Computed values

Task: estimate the r2SCAN+rVV10 result for trirutile-type magnesium tantalate.
Answer: formation energy -3.19 eV/atom

Q: What does r2SCAN give for tetragonal Ta₅V [P4/mmm, tetragonal]?
A: The frequency of the lowest Γ-point optical mode (negative values denote imaginary frequencies) is 55.12 cm-1.

Q: What does r2SCAN give for cubic Tb₄IrIn [F4̄3m, cubic]?
A: The average QTAIM atomic volume of Tb is 22.7 Å³, the average QTAIM atomic volume of Ir is 33.7 Å³ and the average QTAIM atomic volume of In is 34.5 Å³.

Q: What does r2SCAN + SOC give for monoclinic WCoNi₄ [C2/m, monoclinic]?
A: The MAE/V is 1.04 MJ/m³, the magnetocrystalline anisotropy (MCA) is 0.44 meV per magnetic atom, the anisotropy field is 4.9 T, the dimensionless magnetic hardness (κ) is 2.15, the theoretical maximum energy product is 56 kJ/m³ and the spin-only saturation magnetization μ₀M_s is 0.53 T.

Q: What does r2SCAN give for orthorhombic Sc₂MgZn₈ [Immm, orthorhombic]?
A: The C_abs/V of a small sphere in water (400–700 nm) is 14 μm²/μm³ and the C_abs/V of a small sphere in water (700–1350 nm) is 3.7 μm²/μm³.

Q: What does r2SCAN give for hexagonal Nb₄NiInC₂ [P6̄m2, hexagonal]?
A: The D(EF) is 0.49 per eV per atom.

Task: estimate the r2SCAN+rVV10 result for Sn2SeI2 [R-3m].
Answer: in-plane (ab) electron effective mass 0.24 m₀ and effective electron mass in the c direction 0.53 m₀

Task: estimate the r2SCAN result for tetragonal Zr₂Ni₂Sn [P4/mbm, tetragonal].
Answer: mean net atomic charge of Zr from Bader analysis 1.51 e, mean net atomic charge of Ni from Bader analysis -1.20 e and mean net atomic charge of Sn from Bader analysis -0.61 e

Q: What does HSE06 give for tetragonal CaSc₂Rh₃ [P4/mmm, tetragonal]?
A: The calculated bandgap energy is 0.00 eV.

Task: estimate the r2SCAN result for a (010) slab of orthorhombic Sr₃Zn₃In [Cmcm, orthorhombic] (terminated by 2 Sr over Zn).
Answer: out-of-plane displacement of outer strontium atoms (positive away from the slab centre) -0.25 Å

Q: What does r2SCAN give for tetragonal Ca₂Rh₄SnSb₃ [P4̄m2, tetragonal]?
A: The C_abs/V of a small sphere in water (400–700 nm) is 27 μm²/μm³ and the C_abs/V of a small sphere in water (700–1350 nm) is 6.1 μm²/μm³.

Q: What does r2SCAN+rVV10 give for Pnma Nb2C(100) on R-3m KSmS2(10-11)?
A: The smallest cross-interface atomic separation is 2.49 Å and the interface dipole is 0.93 eV.

Task: estimate the HSE06 result for corundum-type Mg₄Ta₂O₉.
Answer: calculated smallest direct gap 5.98 eV, calculated SOC-corrected band gap 5.92 eV and calculated min. direct gap (incl. SOC) 5.92 eV

Q: What does r2SCAN give for cubic Mg₃NF₃ [Pm3̄m, cubic]?
A: The vibrational Helmholtz free energy at 50 K is 63 meV atom⁻¹, the vibrational Helmholtz free energy at 100 K is 62 meV atom⁻¹, the vibrational Helmholtz free energy at 200 K is 55 meV atom⁻¹, the vibrational Helmholtz free energy at 298 K is 40 meV atom⁻¹, the vibrational Helmholtz free energy at 600 K is -42 meV atom⁻¹ and the vibrational Helmholtz free energy at 1000 K is -208 meV atom⁻¹.

Q: What does r2SCAN give for a (112̄0) slab of rhombohedral Sr₄RhO₆ [R3̄c, rhombohedral] (terminated by 2 Sr over 2 O, from the bulk band edges)?
A: The E_vac − E_VBM is 2.85 eV.

Task: estimate the r2SCAN+rVV10 result for KAg2NpBr8 [P-1].
Answer: density-of-states mass of conduction electrons 3.7 m₀, CB effective density of states at 300 K 1.8e+20 cm^-3, energy difference from the first conduction band to the next with the same spin 1.01 eV, hole effective mass 1.0 m₀, density-of-states mass md* for holes 2.6 m₀ and valence band effective density of states Nv at 300 K 1.1e+20 cm^-3

Task: estimate the r2SCAN+rVV10 result for monoclinic NaLiCeSe₃ [P2₁/m, monoclinic].
Answer: magnitude of the Li quadrupole coupling constant 0.040 MHz, highest Li NQR frequency 0.020 MHz, principal EFG component Vzz at the Ce site 5.32 ×10²¹ V/m² and asymmetry parameter of the electric field gradient at Ce 0.03

Q: What does r2SCAN+rVV10 with HSE06 band edges give for trigonal lanthanum oxide (0001)/Zn₃Mo₂O₉(001)?
A: The valence band lineup (La₂O₃ measured from Zn₃Mo₂O₉) is 0.32 eV and the conduction band lineup (La₂O₃ measured from Zn₃Mo₂O₉) is 1.19 eV.

Q: What does r2SCAN+rVV10 give for cubic thallium hafnium chloride [Fm3̄m, cubic]?
A: The incompressibility is 23 GPa.

Q: What does r2SCAN+rVV10 give for triclinic C₂₃H₁₄Br₂O [P1̄, triclinic]?
A: The electron m* at 3° relative to the a axis is 2.7 m₀, the electron effective mass at 22° from the normal to the ac plane is 27 m₀ and the effective electron mass at 12° to the [011̄] direction is 49 m₀.

Task: estimate the HSE06 result for cubic Mg₃GaO [Pm3̄m, cubic].
Answer: frequency of the lowest Γ-point optical mode (negative values denote imaginary frequencies) 165.3 cm-1

Task: estimate the r2SCAN+rVV10 result for monoclinic KEu₂I₅ [P2₁/c, monoclinic] (300 K).
Answer: κ_lat 0.38 W/m-K, isotopically pure lattice thermal conductivity 0.38 W/m-K, phonon thermal conductivity κph in grains of size 100 nm 0.34 W/m-K, thermal diffusivity α (lattice only) 0.35 mm²/s, ρc_v 1.06 MJ/(m³ K) and Cv-weighted anharmonic phonon linewidth as % of frequency 5.9

Task: estimate the r2SCAN result for monoclinic Ti₆BN₃ [P2₁/m, monoclinic].
Answer: formation energy -1.37 eV/atom

Task: estimate the r2SCAN+rVV10 result for Cu₃Sn(001) on a Sr₂Sn(001) substrate (remark: this method failed a lab check: work of separation).
Answer: separation work 1.41 J m-2